Calculated properties

hexagonal Mn3UB2 (P6/mmm, #191)
functional: DFT (r2SCAN)
cell volume V (Z = 1): 70.80 Å³
volume per atom: 11.80 Å³

tetragonal ZnS (I4/m, #87)
functional: DFT (r2SCAN)
cell volume V (Z = 8): 372.4 Å³
volume per atom: 23.27 Å³

Pt3AuZn4 (P4/mmm)
functional: DFT (LDA)
cell volume V (8 atoms): 111.4 Å³

Ti5NbRh2 (P-4m2)
functional: PET-OMAD-S (machine-learned potential)
cell volume V: 123.6 Å³
number of formula units Z: 1

orthorhombic Zn6Te5Se (I222, #23)
functional: Stillinger-Weber (force field)
remark: doubtful: it relaxed to a cell whose proportions differ from the given one's by over 8%
cell volume V (24 atoms): 629.1 Å³

C2GeSi7 (Imm2)
functional: rev-vdW-DF2
cell volume V (20 atoms): 326.1 Å³

monoclinic BiTeI (P2_1/c, #14)
functional: rev-vdW-DF2
cell volume V (Z = 4): 492.4 Å³

orthorhombic VSmO3
functional: r2SCAN+U
cell volume V (Z = 4): 232.6 Å³

monoclinic BiCa3P (P2/m, #10)
functional: r2SCAN+rVV10
cell volume V (10 atoms): 302.9 Å³

monoclinic YIn2ScN4 (C2/m, #12)
functional: MACE-MPA-0 (machine-learned potential)
cell volume V (Z = 2): 209.4 Å³

triclinic PdEr6Cl10 (P-1, #2)
functional: r2SCAN+rVV10
cell volume V (Z = 1): 448.0 Å³

tetragonal Sr2Cs5As3 (I4/mmm, #139)
functional: PET-MAD-S 1.6 (machine-learned potential)
cell volume V (20 atoms): 842.7 Å³
volume per atom: 42.14 Å³

tetragonal InNi2Ti2 (P4/mbm, #127)
functional: PET-OMat-S (machine-learned potential)
cell volume V: 150.1 Å³
number of formula units Z: 2

rhombohedral ordered Hg0.2Cd0.8S0.2Se0.8 (R3m, #160)
functional: hybrid DFT (HSE06)
cell volume V (hexagonal axes, 30 atoms): 851.9 Å³
volume per atom: 28.40 Å³

Pb2CdSnTe4 (R3m)
functional: DFT (PBEsol)
cell volume V (hexagonal axes, 24 atoms): 746.7 Å³

rhombohedral Cd2SSe (R3m, #160)
functional: PBE+D3(BJ)
cell volume V (hexagonal axes): 322.9 Å³
number of formula units Z: 3
volume per atom: 26.91 Å³

orthorhombic In5P4As (Imm2, #44)
functional: PET-OMat-S+D3(BJ) (machine-learned potential)
cell volume V: 522.7 Å³
number of formula units Z: 2

(C4H4N2)(I2) (C2/m)
functional: r2SCAN+D4
cell volume V: 410.9 Å³
number of formula units Z: 2
volume per atom: 17.12 Å³

orthorhombic AgSrGe2 (Pnma, #62)
functional: DFT (r2SCAN)
cell volume V: 369.1 Å³
number of atoms in the cell: 16
volume per atom: 23.07 Å³

monoclinic Na3NdB2O6 (P2_1/c, #14)
functional: DFT (r2SCAN)
cell volume V: 588.0 Å³
number of atoms in the cell: 48

tetragonal Rh2SrSiAs (I4mm, #107)
functional: DFT (r2SCAN)
cell volume V (10 atoms): 184.8 Å³

orthorhombic KCs3P2O6F2 (Pmn2_1, #31)
functional: SevenNet-0 (machine-learned potential)
cell volume V: 581.6 Å³
number of formula units Z: 2

BC8 C
functional: SCC-DFTB (tight binding)
cell volume V (16 atoms): 89.61 Å³

triclinic AgAuSr (P-1, #2)
functional: hybrid DFT (HSE06)
cell volume V (6 atoms): 153.9 Å³